Computed values

1. Rb2ScV3F12 in R-3m: r2SCAN+U vanadium site moment 2.02 μ_B
2. V3MoRh2 in Cmmm: r2SCAN molybdenum site moment -0.47 μ_B
3. Ti4Mn3Co in P4/mmm: r2SCAN cobalt site moment -1.06 μ_B
4. Gd3Fe5O12 in Ia-3d: r2SCAN+U gadolinium site moment 6.88 μ_B, oxygen site moment -0.08 μ_B
5. Mn2CrTi3(PO4)6 in R3: r2SCAN+U chromium site moment -2.40 μ_B
6. LaCu3Mn4O12 in Im-3: r2SCAN+U copper site moment -0.68 μ_B, manganese site moment 2.90 μ_B, oxygen site moment -0.10 μ_B
7. CrB6H16 in P-1: r2SCAN+rVV10 chromium site moment 2.77 μ_B
8. Cr2Pt9Sb in P4/mmm: r2SCAN chromium site moment 3.16 μ_B
9. Sr3GeN in Pm-3m: r2SCAN+rVV10 germanium site moment 0.34 μ_B
10. Rb2IrBrCl5 in I4mm: r2SCAN+rVV10 iridium site moment 0.51 μ_B, bromine site moment 0.06 μ_B
11. CaAg2CoF6 in P21/c: r2SCAN+U cobalt site moment 2.65 μ_B
12. Sr2ZnRhO5 in Cmc21: r2SCAN rhodium site moment 0.49 μ_B
13. Co5SiB2 in I4/mcm: r2SCAN silicon site moment -0.04 μ_B
14. Ti4MnRu3 in P4/mmm: r2SCAN manganese site moment 2.58 μ_B
15. Li3CeBi2S6 in C2/m: r2SCAN cerium site moment 1.00 μ_B
16. YbRh(CO3)2 in P-1: r2SCAN ytterbium site moment -0.50 μ_B, rhodium site moment 1.13 μ_B
17. AlCrGeO6 in P42nm: r2SCAN+U chromium site moment 1.25 μ_B
18. In2NpBr4F2 in C2/m: r2SCAN+rVV10 neptunium site moment 2.54 μ_B
19. Sc5ZrZn6 in Cmmm: r2SCAN zirconium site moment 0.41 μ_B
20. CoRuSe4 in P21/c: r2SCAN cobalt site moment 1.20 μ_B, ruthenium site moment -0.09 μ_B
21. BaCa3Pd in I4mm: r2SCAN+rVV10 barium site moment 0.03 μ_B
22. ScFe5Al7 in Imm2: r2SCAN scandium site moment -0.18 μ_B
23. La6Co2Ir in P-31m: r2SCAN+rVV10 cobalt site moment 0.04 μ_B
24. Ti4FeRh in P4/mmm: r2SCAN iron site moment 0.77 μ_B